DFT results

formula	symmetry	theory	result
LaPd4Ga8	I4/mmm, #139	DFT (r2SCAN)	intraband plasma frequency 4.46 eV; √⟨v_F²⟩ 6.61 ×10⁵ m/s; product of resistivity and mean free path 17.3 ×10⁻¹⁶ Ω m²; lowest free-carrier plasma energy 3.73 eV; highest plasma frequency ω_p in any direction 4.78 eV; figure of merit ρλ along the optimal transport axis 15.3 ×10⁻¹⁶ Ω m²
PrNiZn	P-62m, #189	DFT (r2SCAN)	intraband plasma frequency 3.56 eV; √⟨v_F²⟩ 3.67 ×10⁵ m/s; product of resistivity and mean free path 15.6 ×10⁻¹⁶ Ω m²; lowest free-carrier plasma energy 3.01 eV; highest plasma frequency ω_p in any direction 4.46 eV; figure of merit ρλ along the optimal transport axis 9.99 ×10⁻¹⁶ Ω m²
Ba2La3NpN6	C2/m, #12	DFT (r2SCAN)	intraband plasma frequency 1.63 eV; √⟨v_F²⟩ 2.18 ×10⁵ m/s; product of resistivity and mean free path 45.4 ×10⁻¹⁶ Ω m²; lowest free-carrier plasma energy 1.06 eV; highest plasma frequency ω_p in any direction 2.06 eV; figure of merit ρλ along the optimal transport axis 30.7 ×10⁻¹⁶ Ω m²
Ba3La3MgTe8	R-3m, #166	r2SCAN+rVV10	intraband plasma frequency 1.94 eV; √⟨v_F²⟩ 4.47 ×10⁵ m/s; product of resistivity and mean free path 58.7 ×10⁻¹⁶ Ω m²; lowest free-carrier plasma energy 1.93 eV; highest plasma frequency ω_p in any direction 1.94 eV; figure of merit ρλ along the optimal transport axis 57.7 ×10⁻¹⁶ Ω m²
Y6MgTe8	Fm-3m, #225	r2SCAN+rVV10	intraband plasma frequency 3.92 eV; √⟨v_F²⟩ 7.77 ×10⁵ m/s; product of resistivity and mean free path 25.5 ×10⁻¹⁶ Ω m²
DyGa3	Pm-3m, #221	DFT (r2SCAN)	intraband plasma frequency 7.14 eV; √⟨v_F²⟩ 9.28 ×10⁵ m/s; product of resistivity and mean free path 9.68 ×10⁻¹⁶ Ω m²
YPd4Cu3	P4/mmm, #123	DFT (r2SCAN)	intraband plasma frequency 4.22 eV; √⟨v_F²⟩ 5.69 ×10⁵ m/s; product of resistivity and mean free path 16.7 ×10⁻¹⁶ Ω m²; lowest free-carrier plasma energy 4.13 eV; highest plasma frequency ω_p in any direction 4.40 eV; figure of merit ρλ along the optimal transport axis 15.4 ×10⁻¹⁶ Ω m²
Hf4Mn3Ni	P2/m, #10	DFT (r2SCAN)	intraband plasma frequency 2.32 eV; √⟨v_F²⟩ 2.11 ×10⁵ m/s; product of resistivity and mean free path 21.2 ×10⁻¹⁶ Ω m²; lowest free-carrier plasma energy 1.59 eV; highest plasma frequency ω_p in any direction 3.14 eV; figure of merit ρλ along the optimal transport axis 12.9 ×10⁻¹⁶ Ω m²
ordered Mg0.5Zn0.5Rh3	C2/m, #12	DFT (r2SCAN)	intraband plasma frequency 4.01 eV; √⟨v_F²⟩ 3.58 ×10⁵ m/s; product of resistivity and mean free path 12.1 ×10⁻¹⁶ Ω m²; lowest free-carrier plasma energy 3.18 eV; highest plasma frequency ω_p in any direction 4.38 eV; figure of merit ρλ along the optimal transport axis 11.3 ×10⁻¹⁶ Ω m²